Simulation summary

According to r2SCAN+rVV10, NdNpO2I2 (P4mm) has a net non-4f magnetic moment of 0.00 μB per formula unit.
According to r2SCAN+U, PrCrTeO6 (P-31c, #163) has a net non-4f magnetic moment of 0.00 μB per formula unit.